1. tetragonal ScTe (110) in P4/nmm, 14.1-Å-thick slab: BEEF-vdW (remark: doubtful: it includes the strain energy of another functional's geometry) surface energy 0.39 J/m2
2. rhombohedral CrLa2O6Zn (11-20) in R-3, 8.3-Å-thick slab: CHGNet 0.3.0 (machine-learned potential) surface energy 0.62 J/m2
3. Mo3Mn in P4/mmm, (102) surface: DFT (r2SCAN) surface energy 2.68 J/m2
4. MgScHfTiO6 in R3, (10-14) surface: DFT (r2SCAN) surface energy 1.42 J/m2
5. orthorhombic Mn3Ru (221) in Cmcm: DFT (r2SCAN) surface energy 2.00 J/m2
6. La4Sb3 in I-43d, (332) surface: DFT (r2SCAN) surface energy 0.91 J/m2
7. rhombohedral Cs2IrNaPd3Te6 (0001) in R-3m: r2SCAN+rVV10 surface energy 0.34 J/m2
8. tetragonal BiNb4W5 (100) in P4/m: DFT (r2SCAN) surface energy 1.70 J/m2
9. monoclinic Ca8Ga2Si (110) in C2/m, 9.9-Å-thick slab: DFT-PBEsol surface energy 0.75 J/m2
10. trigonal As2CdO6 (10-12) in P-31m: DFT (r2SCAN) surface energy 0.91 J/m2
11. tetragonal Cu8Ti (100) in I4/mmm, 7.7-Å-thick slab: HSEsol (remark: doubtful: it includes the strain energy of another functional's geometry) surface energy 1.70 J/m2
12. orthorhombic Ru2ScSi2Sm (011) in Pmn2_1: DFT (r2SCAN) surface energy 1.27 J/m2